DFT results

Ti4Fe in #87, +1.6% biaxial (001) strain at constant perpendicular cell length by DFT-PBEsol -> DOS within ~0.2 eV of EF 1.327 states/eV per atom, E_strain 7.345 meV per atom, mean in-plane stress (negative in compression) 4.728 GPa
NaInAs in #12, +1% biaxial (001) strain at constant perpendicular cell length by BLYP -> DOS within ~0.2 eV of EF 0.083 states/eV per atom
Mg3HgO4 in #123 by DFT (LDA) -> DOS within ~0.2 eV of EF 0.050 states/eV per atom
Li4Au3Sb in #139 by BEEF-vdW -> DOS within ~0.2 eV of EF 0.168 states/eV per atom
Zr4N3 in #160, (0001) plane strained biaxially by +1.6% by DFT-PBEsol (remark: doubtful: the average over energy may be far from the value at the Fermi level itself, and can even change the other way) -> DOS within ~0.2 eV of EF 0.648 states/eV per atom
RuCoCu(10-10) surface in #164, d_slab = 6.7 Å by HSE12 (remark: doubtful: the run may have ended in a false, metastable or unconverged electronic or spin state) -> DOS within ~0.2 eV of EF 0.309 states/eV per atom, degree of spin polarisation around EF -25.28 %
NbWMoS6 in #156, uniaxial strain ε = +1.5% along [11-20] by HSE06+D3(BJ) -> DOS within ~0.2 eV of EF 0.222 states/eV per atom, E_strain 2.504 meV per atom, uniaxial stress (+ tensile, − compressive) 3.207 GPa
NbTiGe in #139, in the unit cell of HfTiGe by DFT-HSE06 -> DOS within ~0.2 eV of EF 0.477 states/eV per atom
Ag3BiS4 in I-42m by MS1 -> DOS within ~0.2 eV of EF 0.415 states/eV per atom
VTiSiGe3 in #5 by HSE12+SOC -> DOS within ~0.2 eV of EF 0.238 states/eV per atom
Cu3In2Te2 in R-3m by DFT (LDA) -> DOS within ~0.2 eV of EF 0.228 states/eV per atom
RuCuP in #216, in the unit cell of RuPdP by DFT-HSE06 -> DOS within ~0.2 eV of EF 0.401 states/eV per atom, average Fermi velocity 7.643 10⁵ m/s
Ni3Fe(11-20) surface in #166, d_slab = 6.2 Å by DFT-HSE06 (remark: doubtful: the run may have ended in a false, metastable or unconverged electronic or spin state) -> DOS within ~0.2 eV of EF 0.198 states/eV per atom, degree of spin polarisation around EF 11.05 %, largest atomic spin magnetic moment 3.277 μB
CaSb2 (calcium diantimonide) in #63 by MS2 (remark: doubtful) -> DOS within ~0.2 eV of EF 0.327 states/eV per atom
V4CrCo3 in #123 by mBEEF -> DOS within ~0.2 eV of EF 0.611 states/eV per atom, degree of spin polarisation around EF 62.40 %, largest atomic spin magnetic moment 1.418 μB
TaSe2 (tantalum diselenide) in #160, at p = 6 GPa by HSE06+D3(BJ) -> DOS within ~0.2 eV of EF 0.579 states/eV per atom, average Fermi velocity 3.889 10⁵ m/s, isotropic shear modulus μ (Hill approximation) 60.22 GPa, Hill Young's modulus EH 149.8 GPa, second-order elastic constant C11 221.6 GPa, second-order elastic constant C12 70.68 GPa